DFT results

Calculations on R-3 ZnPtF6(12-32) on P63/mmc BN(0001) with r2SCAN+rVV10 yield a work of separation of 0.188 J/m², a shortest distance across of 2.57 Å and an interface dipole of 0.925 eV.
Calculations on P42/mnm TiO2(110) on Cmc21 Ag2GeS3(010) with r2SCAN+rVV10 yield a work of separation of 0.744 J/m², a shortest distance across of 1.84 Å and an interface dipole of -0.283 eV.
With r2SCAN+rVV10, we obtain for Ni (001)/Sr-terminated SrZrO3 (101) (remark: this method failed a lab check: a work of adhesion's change between two substrates) a work of separation of 1.49 J/m², a work of adhesion (at most twice the metal's surface energy) of 1.49 J/m² and a contact angle of 119 degrees.
With r2SCAN+rVV10, we obtain for Pm-3m TiIr3(110) on Im-3m Mo(110) a work of separation of 5.55 J/m², a shortest distance across of 2.51 Å and a contact potential of 0.0710 eV.
With r2SCAN+rVV10, we obtain for Nb (110)/BeAl2O4 (100) (remark: this method failed a lab check: a work of adhesion's change between two substrates) a work of separation of 1.99 J/m², a work of adhesion (at most twice the metal's surface energy) of 1.99 J/m² and a contact angle of 101 degrees.
With r2SCAN+rVV10, we obtain for CuPd (110)/RuB2 (110) a work of separation of 3.72 J/m², a work of adhesion (at most twice the metal's surface energy) of 3.72 J/m², a contact angle of 25 degrees and a spacing of 1.73 Å.
Calculations on tetragonal BaHfN2 (001) grown on rhombohedral RbLaSe2 (10-14) with r2SCAN+rVV10 yield a work of separation of 0.491 J/m², a shortest distance across of 2.43 Å and an interface dipole of -1.51 eV.
Calculations on I4/mcm Ta2Si(211) on Pmn21 Cu2ZnSiS4(110) with r2SCAN+rVV10 (remark: this method failed a lab check: work of separation) yield a work of separation of 1.75 J/m².
With r2SCAN+rVV10, we obtain for tetragonal Ca2ZnN2 (001) grown on cubic KBr (100) a work of separation of 0.302 J/m², a shortest distance across of 3.02 Å and an interface dipole of 0.223 eV.
With r2SCAN+rVV10, we obtain for cubic ZnTe (110) grown on tetragonal ZrO2 (100) a work of separation of 0.594 J/m², a shortest distance across of 1.96 Å and an interface dipole of 1.22 eV.
With r2SCAN+rVV10, we obtain for TaN (10-11) (P-62m) grown on cubic Cu3VSe4 (110) (remark: this method failed a lab check: work of separation) a work of separation of 1.29 J/m².
With r2SCAN+rVV10, we obtain for cubic NaH (100) grown on cubic TlBr (110) a work of separation of 0.32 J/m², a shortest distance across of 2.62 Å and an interface dipole of -0.84 eV.
Calculations on tetragonal CoGa3 (111) grown on hexagonal ZrB2 (10-11) with r2SCAN+rVV10 yield a work of separation of 2.83 J/m², a shortest distance across of 2.03 Å and a contact potential of 0.52 eV.
Calculations on P4/nmm LaOCl(001) on P42/mnm TiO2(100) with r2SCAN+rVV10 yield a work of separation of 0.188 J/m², a shortest distance across of 2.90 Å and an interface dipole of -0.118 eV.
Calculations on orthorhombic CaTiO3 (001) grown on cubic SrTiO3 (110), lattice match 2 with r2SCAN+rVV10 yield a work of separation of 2.79 J/m², a shortest distance across of 1.95 Å and an interface dipole of -0.278 eV.
With r2SCAN+rVV10, we obtain for trigonal La2O3 (01-11) grown on tetragonal Cu2ZnGeS4 (001) a work of separation of 0.78 J/m², a shortest distance across of 1.93 Å and an interface dipole of -1.40 eV.
With r2SCAN+rVV10, we obtain for monoclinic XeF3 (11-1) grown on tetragonal Ba2SnO4 (001) a work of separation of 0.747 J/m², a shortest distance across of 2.36 Å and an interface dipole of 2.57 eV.
Calculations on Cu3Au(111) on Ta2C(01−11) (anti-CdI2 structure) with r2SCAN+rVV10 yield a work of separation of 3.14 J/m², a work of adhesion (at most twice the metal's surface energy) of 3.14 J/m², a contact angle of 22.0 degrees and a spacing of 2.03 Å.
Calculations on hexagonal MoTe2 (0001) grown on cubic BeS (111)B with r2SCAN+rVV10 yield a work of separation of 0.325 J/m², a shortest distance across of 3.05 Å and an interface dipole of -1.09 eV.
With r2SCAN+rVV10, we obtain for P4/nmm SnO(001) on Cmc21 Ca3Ti2O7(100) a work of separation of 0.41 J/m², a shortest distance across of 3.36 Å and an interface dipole of -0.04 eV.
With r2SCAN+rVV10, we obtain for orthorhombic SrZrO3 (001) grown on cubic InP (110) a work of separation of 1.27 J/m², a shortest distance across of 2.15 Å and an interface dipole of -1.77 eV.
Calculations on tetragonal NbAs (101) grown on orthorhombic Ga (111) with r2SCAN+rVV10 yield a work of separation of 2.15 J/m², a shortest distance across of 2.44 Å and a contact potential of 0.15 eV.
Calculations on cubic TaRuSb (110) grown on orthorhombic Sc2Se3 (001) with r2SCAN+rVV10 yield a work of separation of 1.12 J/m², a shortest distance across of 2.57 Å and an interface dipole of -0.234 eV.
Calculations on triclinic Nb2Se9 (010) grown on InSe (0001) (P63/mmc) with r2SCAN+rVV10 yield a work of separation of 0.18 J/m², a shortest distance across of 3.25 Å and an interface dipole of -0.04 eV.
Calculations on rhombohedral Ba2NF (01-12) grown on TiO2 (101) (I41/amd), lattice match 2 with r2SCAN+rVV10 yield a work of separation of 0.743 J/m² and a shortest distance across of 2.76 Å.
Calculations on R-3m Bi4Te3(10-11) on Fm-3m NaCl(100) with r2SCAN+rVV10 yield a work of separation of 0.137 J/m², a shortest distance across of 3.17 Å and an interface dipole of 0.215 eV.
With r2SCAN+rVV10, we obtain for monoclinic ZrSe3 (001) grown on cubic AlSb (110) a work of separation of 0.32 J/m², a shortest distance across of 2.35 Å and an interface dipole of 0.28 eV.
With r2SCAN+rVV10, we obtain for cubic Rh (100) grown on cubic SrO (100) (remark: this method failed a lab check: work of separation) a work of separation of 1.35 J/m².
Calculations on rhombohedral Bi2Te2Se (0001) grown on orthorhombic Sb2S3 (100) with r2SCAN+rVV10 yield a work of separation of 0.22 J/m², a shortest distance across of 3.57 Å and an interface dipole of -0.07 eV.
Calculations on hexagonal AlN (11-20) grown on cubic Cs2ZrCl6 (100) with r2SCAN+rVV10 yield a work of separation of 0.27 J/m², a shortest distance across of 2.46 Å and an interface dipole of 1.54 eV.
With r2SCAN+rVV10, we obtain for monoclinic ZnSiO3 (110) grown on trigonal HfS2 (0001) a work of separation of 0.40 J/m², a shortest distance across of 2.11 Å and an interface dipole of 0.17 eV.
With r2SCAN+rVV10, we obtain for cubic AlSb (110) grown on cubic GaSb (110) a work of separation of 1.45 J/m², a shortest distance across of 2.65 Å and an interface dipole of -0.04 eV.